## cubic Ge1 Hf1 Mn1 Rh1 [F-43m]
PBEsol results
Hill shear modulus: 86.73 GPa
Young's modulus (Voigt–Reuss–Hill average): 228.9 GPa
elastic modulus C11: 343.2 GPa
elastic modulus C12: 145.4 GPa
elastic modulus C44: 79.45 GPa